TlBa2ReO6 [R-3] was studied in HSE06 hybrid DFT, where its calculated least direct gap equals 2.29 eV, its calculated band gap with spin-orbit coupling equals 2.16 eV and its calculated least direct gap with spin-orbit coupling equals 2.16 eV.
Within r2SCAN meta-GGA, rhombohedral Ca2LaZn9 [No. 166] is found to have a bulk modulus of 66 GPa.
Within r²SCAN+rVV10, tetragonal Ca2Ge2Sb [No. 127] is found to have an interband ε2 (0.5 eV) of 44, an interband ε2 (0.75 eV) of 19, an interband ε2 (1 eV) of 19, an interband ε2 (1.25 eV) of 28, an interband ε2 (1.5 eV) of 33 and an interband ε2 (2 eV) of 25.
Within r2SCAN meta-GGA, monoclinic BaSn(OH)6 [No. 14] is found to have a gap slope with pressure of 33.1 meV/GPa, a calculated gap slope with log volume of -1.45 eV, a calculated least direct gap slope with log volume of -1.53 eV and a hydrostatic bulk modulus of 43.7 GPa.
Within r2SCAN meta-GGA, tetragonal Hf3Si2 [No. 127] (at 600 kelvin) (remark: metallic, and in good metals electrons carry most of the heat; by r2SCAN, their part is 21 W/(m K) at 300 K; the lattice part leaves out scattering by electrons, so may be too high) is found to have a lattice thermal conductivity (a) of 15 W/(m K), a lattice thermal conductivity (b) of 15 W/(m K) and a lattice thermal conductivity (c) of 16 W/(m K).
Within r²SCAN+rVV10, a monoclinic Al2O3 (100)/ZnCr2O4 (100) junction is found to have a shortest distance across of 1.89 Å and an interface dipole of 0.52 eV.
tetragonal Ga5Al2Sb7 [No. 119] was studied in r2SCAN meta-GGA, where its lattice constant a equals 4.358 Å and its lattice constant c equals 42.80 Å.
Hole-type charge carriers in monoclinic Cd2Si2AsP3 [No. 5] was studied in HSE06 + spin-orbit coupling, where its Seebeck coefficient at 300 K (doping 1e+18 per cm³) equals 393 μV/K, its Seebeck coefficient at 300 K (doping 1e+19 per cm³) equals 218 μV/K, its Seebeck coefficient at 300 K (doping 1e+20 per cm³) equals 123 μV/K and its Seebeck coefficient at 300 K (doping 1e+21 per cm³) equals 78 μV/K.
K2Fe(AsO4)2 [P-3] was studied in HSE06 hybrid DFT, where its sizes of the largest moments within atomic spheres (Fe) equals 3.46 μB.
Within vdW-DF3-opt1, cubic BaWF6 [No. 225] (under uniaxial strain of -1% in the [001] direction) (remark: doubtful: the average over energy may be far from the value at the Fermi level itself, and can even change the other way) is found to have a density of states within about 0.2 eV of the Fermi level of 1.928 states/eV per atom.
Within r²SCAN shifted to the HSE06 gap, tetragonal Na2InBS4 [No. 82] is found to have a refractive index at 589 nm (across c) of 2.28 and a refractive index at 589 nm (along c) of 2.24.
tetragonal LaY3Ag4 [No. 123] was studied in r2SCAN meta-GGA, where its volume equals 24.8 Å³ per atom.
a VNi3 (101)/BaWO4 (001) junction, coincidence cell 3 was studied in r²SCAN+rVV10, where its shortest distance across equals 1.76 Å and its interface dipole equals 0.362 eV.
Within r²SCAN, from the optical spectrum, rhombohedral SnAsTe3 [No. 160] (wavelength: 633, thickness: 10) is found to have a plasma energy of the free electrons of 3.91 eV.
Within r2SCAN meta-GGA, tetragonal CaGeTe2 [No. 123] is found to have a volume of 29.9 Å³ per atom.
Within r²SCAN+U, monoclinic SrCrF4 [No. 15] is found to have a bulk over shear modulus of 2.54, a longitudinal sound speed of 4.55 km/s, a transverse sound speed of 2.31 km/s, a mean sound speed of 2.59 km/s, a Debye temperature of 315 K and a minimum lattice thermal conductivity of 0.85 W/(m K).
cubic Cu3In2Ga3P2S6 [No. 217] (light: 638, lifetime: 1, gap: HSE06, bands: semilocal) was studied in AMSET (on r²SCAN's bands), where its mobility of electrons in the cell equals 730.1 cm²/(V s) and its mobility of holes in the cell equals 34.3 cm²/(V s).
Ca2Pd4SbAs3 [P-4m2] was studied in r2SCAN meta-GGA, where its quadrupole coupling size (Sb) equals 225 MHz and its highest NQR line (Sb) equals 67.4 MHz.
Within r2SCAN meta-GGA, Ba4CaInAl5 [P-6m2] is found to have a shear modulus of 18.7 GPa, a Young's modulus of 46.5 GPa, a Poisson ratio of 0.24, a density of 4.04 g/cm³, a hydrostatic bulk modulus of 30.0 GPa and a universal anisotropy index of 0.46.
Electron carriers in tetragonal CdZn4Se5 [No. 119] was studied in HSE06 + spin-orbit coupling, where its highest power factor over relaxation time (300 K) equals 1.4 ×10¹⁰ W/(m K² s), its highest power factor over relaxation time (600 K) equals 4.0 ×10¹⁰ W/(m K² s) and its highest power factor over relaxation time (900 K) equals 7.1 ×10¹⁰ W/(m K² s).
Within HSE06 hybrid DFT, NaNi(SO4)F [C2/c] is found to have a sizes of the largest moments within atomic spheres (Ni) of 1.73 μB.
Within rVV10, C6H9FO4 [P212121] is found to have a calculated smallest direct gap of 3.960 eV.
monoclinic MgNiZn11 [No. 12] was studied in r2SCAN meta-GGA, where its resistivity times mean free path along worst axis equals 13.7 ×10⁻¹⁶ Ω m².
Within LAK, half-Heusler ErPdBi is found to have a bulk modulus of 76 GPa.